Task: estimate the DFT (r2SCAN) result for Ni4Ir3 [I4/mmm].
Answer: DOS(E_F) 1.11 per eV per atom

Task: estimate the DFT (r2SCAN) result for Co2IrPd [#123].
Answer: unscreened Drude plasma frequency ħω_p 6.38 eV, minimum unscreened plasma energy over polarizations 5.40 eV, position of the lowest plasmon resonance 23.52 eV, quasi-static Q_LSPR (−ε_1/ε_2) at 633 nm 0.51, α_s (opaque sample) 29 % and visible transmittance T_vis at a film thickness of 10 nm 16 %